First-principles data

SnHgK<sub>2</sub>Se<sub>4</sub> in I-42m; HSE; calculated band gap: 2.44 eV; vs lab value: SnHgK2Se4 (tetragonal): band gap = 2.01 eV